## HfPtNiZn (#216), -1% biaxial strain in the (111) plane
HSE06 results
lowest optical phonon frequency at Γ (imaginary shown as negative): 96.53 1/cm

## MnFeB₂ (#38)
r2SCAN results
C11: 511 GPa
C12: 152 GPa
C13: 107 GPa
C22: 396 GPa
C23: 123 GPa
C33: 488 GPa

## Ti2Sn3 (Cmce)
r2SCAN results
electronic density of states at the Fermi level N(E_F): 0.39 per eV per atom

## BaSrTa2N2O4 (I4mm)
AM05 results
remark: doubtful
average high-frequency dielectric constant: 5.835
n_avg (long-wavelength limit, mean over directions): 2.416

## defect chalcopyrite HgIn2Te4 (I-4)
r2SCAN results
formation energy from the elements: -0.41 eV atom⁻¹

## Sr₃AlP₃ (#64), at 300 K
r2SCAN+rVV10 results
phonon frequency at 50% of cumulative κ_lat (grain size 100 nm): 47 1/cm
phonon frequency at 90% of cumulative κ_lat (grain size 100 nm): 120 1/cm

## ordered Mo₂Ga₀.₅Al₀.₅C (#187)
r2SCAN results
average Mo Bader charge: 0.62 e
average Ga Bader charge: -0.22 e
average Al Bader charge: 0.65 e
average C Bader charge: -1.45 e

## Ti₄Be₂C₅ (#164)
anisotropic Eliashberg theory in r2SCAN results
superconducting transition temperature from anisotropic Eliashberg theory with the r2SCAN functional: 0.0 K

## ZnIn2SnP4 (I-42m), holes
HSE06 + SOC results
thermoelectric power (TEP) at 600 K with doping of 1e+18 per cubic centimetre: 614 uV/K
thermoelectric power (TEP) at 600 K with doping of 1e+19 per cubic centimetre: 417 uV/K
thermoelectric power (TEP) at 600 K with doping of 1e+20 per cubic centimetre: 232 uV/K
thermoelectric power (TEP) at 600 K with doping of 1e+21 per cubic centimetre: 84 uV/K

## La2RhPt4Ga3 (P-4m2)
r2SCAN results
unscreened free-electron (Drude) plasma energy: 3.03 eV
smallest principal Drude plasma energy ħω_p: 2.48 eV
lowest-energy plasmon: 13.23 eV
plasmonic quality factor −ε_1/ε_2 at 633 nm: 0.21
solar absorptivity of the opaque material: 41 %
light transmittance τ_v of a 10 nm layer: 27 %

## 3R-molybdenum sulfide selenide (#160), at 300 K
r2SCAN+rVV10 results
third- to second-order force ratio F_3/F_2 in percent at classical thermal displacements: 12
Γ_4ph as a percentage of Γ_total for heat-carrying phonons: 2
percentage of κ_lat carried by phonon coherences: 0.00

## hexagonal-diamond germanium (#194), +1% uniaxial strain along [1-100]
optB88-vdW results
lowest optical phonon frequency at Γ (imaginary shown as negative): 48.51 1/cm

## TiCrGeC (#164)
r2SCAN results
remark: metallic, and in good metals electrons carry most of the heat
B/G ratio: 1.56
longitudinal elastic wave velocity (v_l): 6.98 km/s
sound velocity v_T (shear mode): 4.11 km/s
average acoustic velocity: 4.55 km/s
Debye temperature (Θ_D): 581 K
minimum lattice thermal conductivity κ_min: 1.6 W/(m·K)

## HfO₂(110) (Fm3̄m)/BiGaO₃(001) (Pcca) junction
r2SCAN+rVV10 with HSE06 band edges results
valence-band edge of HfO₂ above that of BiGaO₃: -0.48 eV
conduction-band edge of HfO₂ above that of BiGaO₃: 2.01 eV

## Cd3TeSe2 (P3m1), start: r²SCAN, carriers: electrons
G0W0@r2SCAN, with spin-orbit coupling where it matters, at 300 K results
m*_DOS (electrons, G0W0): 0.11 m_0

## Ca₄MgSi₂N₆ (#70), vacancy on the Mg sublattice (VMg)
r2SCAN with HSE06 band edges results
emission linewidth at 300 K for electron capture by the -1 charge state: 0.41 eV